r2SCAN+rVV10 run on rock-salt YBi [Fm-3m] finished: volume per atom = 31.1 Å3/atom